{"formula": "MgTiRu2", "sg": "P4/mmm", "xc": "r²SCAN", "unit cell volume [Å³]": 58.64, "number of formula units Z": 1}
{"formula": "MnCo", "sg": "Pm-3m, no. 221", "xc": "SevenNet-0 (machine-learned potential)", "unit cell volume (2 atoms) [Å³]": 21.51}
{"formula": "Ba₂V₄As₃Te", "sg": "P4/mmm, no. 123", "xc": "r²SCAN", "unit cell volume (Z = 2) [Å³]": 464.2, "volume per atom [Å³]": 23.21}
{"formula": "YTlSnI₆", "sg": "P312, no. 149", "xc": "PET-OMat-S (machine-learned potential)", "unit cell volume [Å³]": 430.6, "number of formula units Z": 1, "volume per atom [Å³]": 47.84}
{"formula": "TiVCSi", "sg": "R3m, no. 160", "xc": "r²SCAN", "unit cell volume (hexagonal axes) [Å³]": 146.6, "number of atoms in the cell": 12, "volume per atom [Å³]": 12.22}
{"formula": "In2AsP", "sg": "P-4m2", "xc": "GGA-PBE", "unit cell volume (4 atoms) [Å³]": 112.0, "volume per atom [Å³]": 28.01}
{"formula": "GaS", "sg": "Fm-3m", "xc": "PBE+D3(BJ)", "unit cell volume (8 atoms) [Å³]": 140.7}
{"formula": "CsAs₄F₁₃", "sg": "I-4, no. 82", "xc": "r²SCAN", "unit cell volume (Z = 2) [Å³]": 610.2}
{"formula": "HfZrO₄", "sg": "Pc, no. 7", "xc": "AM05", "unit cell volume [Å³]": 132.8, "number of atoms in the cell": 12, "volume per atom [Å³]": 11.07}
{"formula": "PdNi₄", "sg": "R-3m, no. 166", "xc": "GGA-PBE", "unit cell volume (hexagonal axes, 15 atoms) [Å³]": 179.5}
{"formula": "In₄Ga₃N₃As₄", "sg": "R3m, no. 160", "xc": "HSE06", "unit cell volume (hexagonal axes) [Å³]": 850.7, "number of formula units Z": 3}
{"formula": "Co₆Al", "sg": "R-3, no. 148", "xc": "MEAM (force field)", "unit cell volume (hexagonal axes) [Å³]": 243.5, "number of formula units Z": 3}